{"formula": "Pu2Rb3O7", "sg": "I4/mmm", "xc": "r²SCAN", "magnetic moment [μB/atom]": 0.00}
{"formula": "orthorhombic FeTmO3", "xc": "r2SCAN+D3", "remark": "in its own antiferromagnetic order; 4f moments left out", "magnetic moment [μB/atom]": 0.00}
{"formula": "Mo2NbHg2KTe2Se4", "sg": "Amm2", "xc": "r2SCAN+rVV10", "magnetic moment [μB/atom]": 0.00}
{"formula": "FeTi2N", "sg": "P4/nmm", "xc": "r²SCAN", "remark": "the magnetic order is undecided", "magnetic moment [μB/atom]": 0.46}
{"formula": "SnIrCoMg", "sg": "F-43m", "case": "fixed MgRuIrSn cell", "xc": "optB86b-vdW+SOC", "magnetic moment [μB/atom]": 0.10}
{"formula": "Heusler AlCo2Nb", "case": "2 GPa", "xc": "GAM", "magnetic moment [μB/atom]": 0.50, "observed": "AlCo2Nb (L2_1, Fm-3m) at ambient pressure: saturation moment per atom = 0.338 μB"}
{"formula": "RhLa4", "sg": "I41/amd", "xc": "r²SCAN", "magnetic moment [μB/atom]": 0.15}
{"formula": "MnPdRhFe", "sg": "I-4m2", "case": "9 GPa", "xc": "r²SCAN", "remark": "doubtful: it relaxed to a cell whose proportions differ from the given one's by over 8%", "magnetic moment [μB/atom]": 0.09}
{"formula": "Fe2BaKCl8", "sg": "P-1", "xc": "r2SCAN+U+rVV10", "magnetic moment [μB/atom]": 0.75}
{"formula": "Sn2Ba", "sg": "P-3m1", "xc": "rev-vdW-DF2", "magnetic moment [μB/atom]": 0.00}
{"formula": "NpSrNa2Cl8", "sg": "P2/m", "xc": "r2SCAN+rVV10", "magnetic moment [μB/atom]": 0.25}
{"formula": "V5ScGe5", "sg": "C2/m", "xc": "r²SCAN", "magnetic moment [μB/atom]": 0.07}
{"formula": "Pb4Cr", "sg": "Im-3m", "xc": "r²SCAN", "remark": "not the ground state", "magnetic moment [μB/atom]": 0.69}
{"formula": "bcc Cr", "xc": "r²SCAN", "magnetic moment [μB/atom]": 0.00}
{"formula": "ScCsO2", "sg": "Fd-3m", "xc": "r²SCAN", "magnetic moment [μB/atom]": 0.00}
{"formula": "WAg2O4", "sg": "Pnnm", "xc": "HSE", "magnetic moment [μB/atom]": 0.00}
{"formula": "CrPd6Pt", "sg": "P4/mmm", "xc": "r²SCAN", "magnetic moment [μB/atom]": 0.00}
{"formula": "GaCo4Mn2Ge", "sg": "R-3m", "xc": "r²SCAN", "magnetic moment [μB/atom]": 1.16}
{"formula": "Sc4Si3", "sg": "C2/c", "xc": "r²SCAN", "remark": "the magnetic order is undecided", "magnetic moment [μB/atom]": 0.14}
{"formula": "Cu2SrGe2", "sg": "I4/mmm", "xc": "r2SCAN+rVV10", "magnetic moment [μB/atom]": 0.00}
{"formula": "UGeTe", "sg": "I4/mmm", "xc": "r²SCAN", "magnetic moment [μB/atom]": 0.00}
{"formula": "GdNaSe2", "sg": "R-3m", "case": "(0001)-plane biaxial strain: -2.4%, cell clamped out of plane", "xc": "BLYP+U", "magnetic moment [μB/atom]": 1.75}
{"formula": "HfNb3S6", "sg": "P6322", "xc": "r²SCAN", "magnetic moment [μB/atom]": 0.09}
{"formula": "Ni3Rh", "sg": "Pm-3m", "case": "(111) facet, 4.1 Å thick", "xc": "PBEsol+SOC", "magnetic moment [μB/atom]": 0.80}